First-principles data

barium zinc oxide (BaZnO2) (P3_121), holes | r2SCAN + spin-orbit coupling | Seebeck coefficient at 600 K (doping 1e+18 per cm³) 799 μV/K | Seebeck coefficient at 600 K (doping 1e+19 per cm³) 601 μV/K | Seebeck coefficient at 600 K (doping 1e+20 per cm³) 404 μV/K | Seebeck coefficient at 600 K (doping 1e+21 per cm³) 215 μV/K
RbNdO2 (R-3m), holes | r2SCAN + spin-orbit coupling | Seebeck coefficient at 600 K (doping 1e+18 per cm³) 885 μV/K | Seebeck coefficient at 600 K (doping 1e+19 per cm³) 687 μV/K | Seebeck coefficient at 600 K (doping 1e+20 per cm³) 489 μV/K | Seebeck coefficient at 600 K (doping 1e+21 per cm³) 292 μV/K
bismuth sulphide (Bi2S3) (C2/m), holes | HSE06 + spin-orbit coupling | Seebeck coefficient at 600 K (doping 1e+18 per cm³) 557 μV/K | Seebeck coefficient at 600 K (doping 1e+19 per cm³) 396 μV/K | Seebeck coefficient at 600 K (doping 1e+20 per cm³) 207 μV/K | Seebeck coefficient at 600 K (doping 1e+21 per cm³) 74 μV/K
SmAlGe (I4_1md), holes | HSE06 | Seebeck coefficient at 600 K (doping 1e+18 per cm³) 7 μV/K | Seebeck coefficient at 600 K (doping 1e+19 per cm³) 12 μV/K | Seebeck coefficient at 600 K (doping 1e+20 per cm³) 50 μV/K | Seebeck coefficient at 600 K (doping 1e+21 per cm³) 63 μV/K
lanthanum dititanate (La2Ti2O7) (C2/m), holes | r2SCAN + spin-orbit coupling | Seebeck coefficient at 600 K (doping 1e+18 per cm³) 794 μV/K | Seebeck coefficient at 600 K (doping 1e+19 per cm³) 596 μV/K | Seebeck coefficient at 600 K (doping 1e+20 per cm³) 398 μV/K | Seebeck coefficient at 600 K (doping 1e+21 per cm³) 206 μV/K
Zn2MoO4(SeO3) (P21), holes | r2SCAN + spin-orbit coupling (remark: The holes are so heavy that they may hop rather than move in bands, which the calculation assumes) | Seebeck coefficient at 600 K (doping 1e+18 per cm³) 790 μV/K | Seebeck coefficient at 600 K (doping 1e+19 per cm³) 592 μV/K | Seebeck coefficient at 600 K (doping 1e+20 per cm³) 394 μV/K | Seebeck coefficient at 600 K (doping 1e+21 per cm³) 197 μV/K
dibismuth tricarbonate (Bi2(CO3)3) (I2_13), holes | HSE06 + spin-orbit coupling | Seebeck coefficient at 600 K (doping 1e+18 per cm³) 708 μV/K | Seebeck coefficient at 600 K (doping 1e+19 per cm³) 510 μV/K | Seebeck coefficient at 600 K (doping 1e+20 per cm³) 316 μV/K | Seebeck coefficient at 600 K (doping 1e+21 per cm³) 140 μV/K
ordered Mg0.75Hg0.25O (Cmmm), electrons as charge carriers | HSE06 + spin-orbit coupling | Seebeck coefficient at 600 K (doping 1e+18 per cm³) -417 μV/K | Seebeck coefficient at 600 K (doping 1e+19 per cm³) -226 μV/K | Seebeck coefficient at 600 K (doping 1e+20 per cm³) -78 μV/K
CdCl2-type cadmium dibromide, electrons as charge carriers | HSE06 + spin-orbit coupling | Seebeck coefficient at 600 K (doping 1e+18 per cm³) -420 μV/K | Seebeck coefficient at 600 K (doping 1e+19 per cm³) -229 μV/K | Seebeck coefficient at 600 K (doping 1e+20 per cm³) -79 μV/K
holmium pentaphosphide (HoP5) (P2_1/m), holes | r2SCAN + spin-orbit coupling (remark: The undoped crystal's own electrons and holes change the coefficient by 10 μV/K or more up to 10¹⁹ per cm³ at 600 K and up to 10²⁰ at 900 K, and the second set's often at heavier doping and lower temperature too. Those values, of which some even have their sign reversed, hang on the gap, and on giving electrons and holes the same relaxation time. r2SCAN usually makes a gap too narrow. In the DFT code and without spin-orbit coupling, HSE06 gives these bands a gap of 0.67 eV) | Seebeck coefficient at 600 K (doping 1e+18 per cm³) -33 μV/K | Seebeck coefficient at 600 K (doping 1e+19 per cm³) 292 μV/K | Seebeck coefficient at 600 K (doping 1e+20 per cm³) 198 μV/K | Seebeck coefficient at 600 K (doping 1e+21 per cm³) 92 μV/K
sillimanite (Al2SiO5), electrons as charge carriers | HSE06 + spin-orbit coupling | Seebeck coefficient at 600 K (doping 1e+18 per cm³) -473 μV/K | Seebeck coefficient at 600 K (doping 1e+19 per cm³) -278 μV/K | Seebeck coefficient at 600 K (doping 1e+20 per cm³) -110 μV/K
normal spinel magnesium orthostannate (Fd-3m), electrons as charge carriers | r2SCAN + spin-orbit coupling | Seebeck coefficient at 600 K (doping 1e+18 per cm³) -435 μV/K | Seebeck coefficient at 600 K (doping 1e+19 per cm³) -243 μV/K | Seebeck coefficient at 600 K (doping 1e+20 per cm³) -88 μV/K